With r²SCAN+rVV10, we obtain for CoTeS (space group P3m1) a plasma frequency of 4.41 eV, a rms Fermi velocity of 5.52 ×10⁵ m/s, a resistivity times mean free path of 14.2 ×10⁻¹⁶ Ω m², a lowest plasma frequency of 2.90 eV, a highest plasma frequency of 5.00 eV and a resistivity times mean free path along best axis of 11.1 ×10⁻¹⁶ Ω m². With r²SCAN, we obtain for Mg3MnAu4 (space group P4/mmm) a plasma frequency of 7.46 eV, a rms Fermi velocity of 11.0 ×10⁵ m/s, a resistivity times mean free path of 10.4 ×10⁻¹⁶ Ω m², a lowest plasma frequency of 7.29 eV, a highest plasma frequency of 7.55 eV and a resistivity times mean free path along best axis of 9.96 ×10⁻¹⁶ Ω m². Calculations on YZr2Rh2 (space group I4/mmm) with r²SCAN yield a plasma frequency of 3.26 eV, a rms Fermi velocity of 3.49 ×10⁵ m/s, a resistivity times mean free path of 17.5 ×10⁻¹⁶ Ω m², a lowest plasma frequency of 3.12 eV, a highest plasma frequency of 3.52 eV and a resistivity times mean free path along best axis of 15.8 ×10⁻¹⁶ Ω m². With r²SCAN, we obtain for Dy2Co3Ga9 (space group Cmcm) a plasma frequency of 2.90 eV, a rms Fermi velocity of 3.75 ×10⁵ m/s, a resistivity times mean free path of 23.5 ×10⁻¹⁶ Ω m², a lowest plasma frequency of 2.23 eV, a highest plasma frequency of 3.25 eV and a resistivity times mean free path along best axis of 19.1 ×10⁻¹⁶ Ω m². With r²SCAN, we obtain for VRh2Pt (space group P4/mmm) a plasma frequency of 5.01 eV, a rms Fermi velocity of 4.08 ×10⁵ m/s, a resistivity times mean free path of 8.78 ×10⁻¹⁶ Ω m², a lowest plasma frequency of 4.92 eV, a highest plasma frequency of 5.18 eV and a resistivity times mean free path along best axis of 8.22 ×10⁻¹⁶ Ω m². Calculations on Rb3Ce2SnS6 (space group C2/m) with r²SCAN+rVV10 yield a plasma frequency of 0.02 eV, a rms Fermi velocity of 0.01 ×10⁵ m/s, a lowest plasma frequency of 0.01 eV and a highest plasma frequency of 0.02 eV. Calculations on CrFe8 (space group I4/mmm) with r²SCAN yield a plasma frequency of 4.64 eV, a rms Fermi velocity of 5.21 ×10⁵ m/s, a resistivity times mean free path of 13.2 ×10⁻¹⁶ Ω m², a lowest plasma frequency of 4.53 eV, a highest plasma frequency of 4.84 eV and a resistivity times mean free path along best axis of 12.2 ×10⁻¹⁶ Ω m². Calculations on TaCoRuIn (space group F-43m) with r²SCAN yield a plasma frequency of 2.87 eV, a rms Fermi velocity of 3.57 ×10⁵ m/s and a resistivity times mean free path of 23.4 ×10⁻¹⁶ Ω m². Calculations on Sr2Zn3Al (space group Fmmm) with r²SCAN yield a plasma frequency of 4.57 eV, a rms Fermi velocity of 5.72 ×10⁵ m/s, a resistivity times mean free path of 14.7 ×10⁻¹⁶ Ω m², a lowest plasma frequency of 3.31 eV, a highest plasma frequency of 5.10 eV and a resistivity times mean free path along best axis of 12.1 ×10⁻¹⁶ Ω m². With r²SCAN, we obtain for tricopper silicide (space group Cmmm) a plasma frequency of 7.88 eV, a rms Fermi velocity of 10.1 ×10⁵ m/s, a resistivity times mean free path of 8.35 ×10⁻¹⁶ Ω m², a lowest plasma frequency of 7.36 eV, a highest plasma frequency of 8.41 eV and a resistivity times mean free path along best axis of 7.48 ×10⁻¹⁶ Ω m². With r²SCAN, we obtain for Y2Co2IrB6 (space group Cmmm) a plasma frequency of 2.70 eV, a rms Fermi velocity of 2.77 ×10⁵ m/s, a resistivity times mean free path of 20.6 ×10⁻¹⁶ Ω m², a lowest plasma frequency of 2.19 eV, a highest plasma frequency of 3.13 eV and a resistivity times mean free path along best axis of 16.3 ×10⁻¹⁶ Ω m². With r²SCAN, we obtain for Mn8Co2C (space group Pmmm) a plasma frequency of 2.10 eV, a rms Fermi velocity of 1.84 ×10⁵ m/s, a resistivity times mean free path of 23.5 ×10⁻¹⁶ Ω m², a lowest plasma frequency of 1.00 eV, a highest plasma frequency of 2.51 eV and a resistivity times mean free path along best axis of 17.1 ×10⁻¹⁶ Ω m². With r²SCAN, we obtain for Ca2Au3Ga6 (space group P-62m) a plasma frequency of 4.07 eV, a rms Fermi velocity of 6.30 ×10⁵ m/s, a resistivity times mean free path of 20.1 ×10⁻¹⁶ Ω m², a lowest plasma frequency of 3.47 eV, a highest plasma frequency of 5.07 eV and a resistivity times mean free path along best axis of 12.3 ×10⁻¹⁶ Ω m². With r²SCAN, we obtain for BaMnAgP (space group P4/nmm) a plasma frequency of 1.38 eV, a rms Fermi velocity of 2.48 ×10⁵ m/s, a resistivity times mean free path of 76.3 ×10⁻¹⁶ Ω m², a lowest plasma frequency of 1.09 eV, a highest plasma frequency of 1.50 eV and a resistivity times mean free path along best axis of 69.4 ×10⁻¹⁶ Ω m². Calculations on Nd4Bi3 (space group I-43d) with r²SCAN+rVV10 yield a plasma frequency of 1.49 eV, a rms Fermi velocity of 1.81 ×10⁵ m/s, a resistivity times mean free path of 46.6 ×10⁻¹⁶ Ω m² and a spin polarisation of current of 28 %. With r²SCAN+U, we obtain for Sr2CoRhO6 (space group C2/m) a plasma frequency of 1.89 eV, a rms Fermi velocity of 2.70 ×10⁵ m/s, a resistivity times mean free path of 40.2 ×10⁻¹⁶ Ω m², a lowest plasma frequency of 1.74 eV, a highest plasma frequency of 2.08 eV and a resistivity times mean free path along best axis of 32.5 ×10⁻¹⁶ Ω m².